DFT results

When FeHf2P in #11 is calculated with r2SCAN meta-GGA, the Hf 5d orbital occupancy per atom is 3.1, the normalized first moment of the occupied Hf 5d projected density of states about EF is -2.34 eV, the Fe 3d orbital occupancy per atom is 6.8, the normalized first moment of the occupied Fe 3d projected density of states about EF is -2.25 eV, the P 3p orbital occupancy per atom is 3.8 and the normalized first moment of the occupied P 3p projected density of states about EF is -4.61 eV.
When the BiSc0.25Al0.75O3/AgTaO3 interface, (001) orientation, at the in-plane lattice constant of SrTiO3 is calculated with a dielectric-dependent hybrid + spin-orbit coupling (remark: this method failed a lab check: barrier for electrons), the conduction band offset ΔEc (positive if lower in BiSc0.25Al0.75O3) is 0.262 eV.
We ran r2SCAN meta-GGA on SnRh2 in #62 and found that its avg. Bader vol. (Rh) is 16.3 Å³ and its avg. Bader vol. (Sn) is 14.5 Å³.
When the (001) surface of Y4TiO4Se4 in C2/m (ending in Se over Ti, from the bulk band edges) is calculated with r2SCAN meta-GGA, the VBM depth below vacuum is 6.2 eV.
We ran r2SCAN+U on Ni2MgTl3F9 in #164 and found that its splitting between the top valence band and the next same-spin band is 0.06 eV.
When BaCa2Te3 in P-3m1 is calculated with HSE06 + spin-orbit coupling, the intrinsic charge-carrier density (ni, 900 K) is 6.3e+14 per cm³.
We ran HSE06 hybrid DFT on Cu3Ni in Pmm2 and found that its density of states within about 0.2 eV of the Fermi energy is 0.330 states/eV per atom and its avg. Fermi velocity vF is 6.883 10⁵ m/s.
When K2LiAgTe2 in Ibam is calculated with r2SCAN + spin-orbit coupling, the energy separation between the VBM and the split-off band is 0.63 eV, the hole-band spin splitting is 0.00 meV, the VB spin-splitting coefficient α is 0.00 eV Å, the SOC-induced conduction-band spin splitting is 0.00 meV and the SOC-induced spin-splitting parameter α (conduction band) is 0.00 eV Å.
We ran HSE06 hybrid DFT on molybdenum difluoride dioxide (MoO2F2) in #42 and found that its calculated Eg is 4.4 eV.
We ran r2SCAN meta-GGA on KRbCs2F4 in #10 and found that its ⟨ε∞⟩ is 2.161 and its zero-frequency electronic refractive index (directional average) is 1.470.
We ran r2SCAN meta-GGA on In2Au3Ag2 in #12 and found that its In 5p orbital occupancy per atom is 2.3 and its normalized first moment of the occupied In 5p projected density of states about EF is -3.77 eV.
When CuRhTi in #15 ((010) biaxial strain, ε∥ = +4.5%, ε⊥ = 0) is calculated with DFT (PBEsol) (remark: without LO-TO splitting), the maximum zone-center phonon frequency (no LO-TO splitting) is 239 cm-1.